DFT results

compound & symmetry & functional & remark & magnetic moment [μB per formula unit] \\
\hline
CrNiO3 & R-3 & PBEsol & - & 0.00 \\
Ge3As2Te6 & R-3m & r2SCAN+D4 & - & 0.00 \\
Ti3Zn5 & Pmmm & r2SCAN & another spin order may be lower & 2.2 \\
Pb2PrI7 & P-1 & r2SCAN+rVV10 & 4f moments left out & 0.00 \\
Fe5Pt4Mn & P4/mmm & PBEsol & another spin order may be lower & 18.37 \\
Hf2SiN4 & Fddd & r2SCAN & - & 0.00 \\
TiCr2S6 & C2/m & HSE06 & another spin order may be lower & 4.54 \\
modified pyrochlore RbNiCrF6 & Imma & r2SCAN & - & 0.00 \\
BaY2TiO6 & R3 & r2SCAN & - & 0.00 \\
BaCdSbP & I4/mmm & r2SCAN+rVV10 & - & 0.00 \\
Ni4CuZn3 & I4/mmm & r2SCAN & - & 0.00 \\
CdI & C2/m & r2SCAN+D4 & - & 0.00 \\